Ba3Sc2O5Se [P4/mmm] by r2SCAN meta-GGA => magnetic moment 0.00 μB/formula unit
K2MnReF12 [R-3m] by r2SCAN meta-GGA (remark: another spin order may be lower) => magnetic moment per formula unit 4.0 μB
FeGe6Se3Te4 [R3m] by rev-vdW-DF2 (remark: another spin order may be lower) => magnetic moment 3.76 μB per formula unit
Tm4N3Se [R-3m] by HSE06 hybrid DFT (remark: 4f moments left out) => net magnetic moment 0.00 μB per formula unit